Computed values

At the PBEsol level, ordered In0.5Al0.5P (#156) shows a formation energy from the elements of -0.36 eV atom⁻¹.
At the r2SCAN level, AuFeMn2Te4 (#17) shows a formation energy from the elements of -0.29 eV atom⁻¹.
At the r2SCANh level, lithium magnesium germanate (Li2MgGeO4) (#31) shows a formation energy from the elements of -2.37 eV atom⁻¹.
At the r2SCAN+rVV10 level, IrReAs2Te2 (P-1) shows a formation energy from the elements of -0.31 eV atom⁻¹.
At the PBEsol level, PtNiSr4 (#166) shows a formation energy from the elements of -0.22 eV atom⁻¹.
According to r2SCAN, RhMgY2 (#225) has a formation energy from the elements of -0.40 eV atom⁻¹.
At the r2SCAN level, TaZnCsTe4 (#82) shows a formation energy from the elements of -0.67 eV atom⁻¹.
At the r2SCAN+rVV10 level, Al3YC3 (#194) shows a formation energy from the elements of -0.45 eV atom⁻¹.
According to r2SCAN, TcLuB4 (#191) has a formation energy from the elements of -0.47 eV atom⁻¹.
According to r2SCAN+rVV10, Nb2Sc6C5 (#166) has a formation energy from the elements of -0.69 eV atom⁻¹.
According to r2SCAN+D4, ZrAg2Br6 (#148) has a formation energy from the elements of -1.09 eV atom⁻¹.
At the r2SCAN level, BaBrO4Cl (#8) shows a formation energy from the elements of -0.87 eV atom⁻¹.